Calculated properties

Ti3Si (I4/mmm) by r2SCAN -> Re εr at 633 nm wavelength 1.3, ε2 at 633 nm 21
Ag2Ta4O11 (R-3c), interstitial Ta by HSE06 (remark: further charges may be stable) -> E(2+/1+) - E_VBM 3.87 eV, E_CBM - E(2+/1+) 0.26 eV
columbite-type NiO6V2 (Pbcn, #60) by HSE06 -> calculated bandgap 3.1 eV
CaGa2 (P6/mmm, #191) by PBEsol -> total magnetic moment per atom 0.0 μ_B/atom
AgAlPtRh (F-43m, #216), at p = 5 GPa by r2SCAN -> volume 15 A^3/atom
CCoPtY2 (P4/mmm, #123) by PBEsol -> volume 17 A^3/atom
CdHg2Se3 (Cc, #9) by HSE06 with spin-orbit coupling -> calculated bandgap 0.2 eV
Pb5SnCl12 (C2/m), 119Sn Mössbauer spectrum by r2SCAN+rVV10 -> isomer shift (IS) at the Sn site relative to CaSnO3 or SnO2 4.40 mm/s, ΔEQ(Sn) -0.44 mm/s, main component Vzz of the EFG tensor at Sn 5.30 ×10²¹ V/m², tin electric field gradient (EFG) asymmetry parameter 0.01
Sc3Cu3Sb4 (I-43d) by r2SCAN -> pressure coefficient of the band gap dE_g/dP 7.4 meV/GPa, calculated ∂Eg/∂(ln V) -0.64 eV, calculated change in the smallest direct energy gap per unit volumetric strain -1.38 eV, bulk modulus B 86.9 GPa
Cl3MnRb (Pm-3m, #221) by r2SCAN+U and HSE06 -> strongest infrared line wavenumber 237 cm⁻¹, integrated molar absorption coefficient of the strongest IR band 442 km/mol, total IR intensity 915 km/mol, highest polar LO phonon frequency 288 cm⁻¹
TbTe6Tl3Y2 (C2/m, #12) by r2SCAN+rVV10 -> splitting of the top two valence bands 0.92 eV
AuMn2Se4 (C2/m, #12) by r2SCAN -> total magnetic moment per atom 1.0 μ_B/atom
As4Ir3PtSr2 (P-4m2, #115) by r2SCAN -> total magnetic moment per atom 0.0 μ_B/atom
Sr2CoSe4 (Pc) by r2SCAN -> calculated bandgap 0.0 eV
IrO2/AlGaN2(10-10) stack by r2SCAN with HSE06 band edges (remark: this method failed its lab check) -> n-type SBH 2.20 eV, p-type SBH 1.98 eV
MnO10Si4Zn (P4/ncc, #130) by HSE06 -> calculated bandgap 4.3 eV
Co2Sc3B2N3 (I4/mmm) by r2SCAN -> density ρ 5.13 g/cm³
B4Ho2NiO10 (P21/c, #14) by r2SCAN+U (remark: 4f levels left out; 4f moments left out) -> pressure coefficient of the band gap dE_g/dP 9.6 meV/GPa, calculated ∂Eg/∂(ln V) -2.06 eV, calculated change in the smallest direct energy gap per unit volumetric strain -2.01 eV, d ln M/d ln V -0.02, bulk modulus B 214 GPa
B1 HoP by r2SCAN -> Ho 5d partial density of states at the Fermi level per eV per Ho atom 0.076, P 3p partial density of states at the Fermi level per eV per P atom 0.079
monoclinic ZrO2 (P21/c), C on O's site next to Mg on Zr's site by PBE0 (remark: the host may rearrange around C_O–Mg_Zr(+6); C_O–Mg_Zr(+6) may not be converged; C_O(+6) may not be converged) -> E_bind (C_{O}•••••• + Mg_{Zr}× ⇌ (C_{O}–Mg_{Zr})••••••, positive if bound) 1.65 eV
Al2MgN2 (R-3m, #166) by r2SCAN -> ΔEf -1.1 eV atom⁻¹
Pd2Cu3Au (P4/mmm) by r2SCAN -> average partial charge on palladium by Bader partitioning -0.26 e, average partial charge on copper by Bader partitioning 0.29 e, average partial charge on gold by Bader partitioning -0.35 e
CsScS2 (P63/mmc) by r2SCAN+D3(BJ)-ATM -> lowest optical phonon frequency at Γ (imaginary shown as negative) 50.12 cm⁻¹, average ε∞ 5.358, polarization-averaged long-wavelength refractive index 2.315, refractive index difference ne − no -0.195
beta-B2HfO5, holes by HSE06 + SOC -> thermoelectric power at 900 K and a carrier density of 1e+18 cm⁻³ 855 μV K⁻¹, thermoelectric power at 900 K and a carrier density of 1e+19 cm⁻³ 657 μV K⁻¹, thermoelectric power at 900 K and a carrier density of 1e+20 cm⁻³ 459 μV K⁻¹, thermoelectric power at 900 K and a carrier density of 1e+21 cm⁻³ 262 μV K⁻¹
CrN6Nb3Zr2 (P3m1, #156), FM ordering by PBEsol -> total magnetic moment per atom 0.2 μ_B/atom
C14H12BrNO4 (C2, #5) by r2SCAN+rVV10 -> energy above hull (E_hull) 221 meV atom⁻¹, cohesive energy per atom 5.09 eV atom⁻¹, density ρ 1.72 g/cm³
AgHfO6Te (C2/c, #15) by r2SCAN -> G 38.0 GPa, Young's modulus (Y) 98.7 GPa, Poisson's ratio σ 0.30, density ρ 7.09 g/cm³, bulk modulus B 65.2 GPa, universal elastic anisotropy index 1.7
B4PdY (I4/mmm, #139) by r2SCAN -> density of states at the Fermi energy 0.22 per eV per atom
SbSe3Sn (R-3, #148) by SevenNet-0+D3(BJ) (machine-learned potential) (remark: doubtful: it relaxed to a cell whose proportions differ from the given one's by over 8%) -> Hill shear modulus 6.91 GPa, polycrystalline Young's modulus (Hill) 19.48 GPa, elastic constant C11 51.76 GPa, elastic constant C12 31.64 GPa, elastic constant C13 32.69 GPa, elastic constant C33 34.76 GPa
P-3m1 CaCd2As2(0001)/Pnma SrH2(001) junction by r2SCAN+rVV10 with HSE06 band edges -> valence band discontinuity ΔEv (positive if higher in CaCd2As2) 2.35 eV, conduction band discontinuity ΔEc (positive if higher in CaCd2As2) -0.952 eV
Ge2Si (P21, #4), (100)-oriented surface, d_slab = 11.7 Å, hydrogen termination by MACE-MPA-0 (machine-learned potential) -> excess energy per unit surface area vs. the bulk and free H2 molecules 0.138 J/m^2
AsBaHgRb (F-43m, #216) by r2SCAN -> lowest optical phonon frequency at Γ (imaginary shown as negative) 50.75 cm⁻¹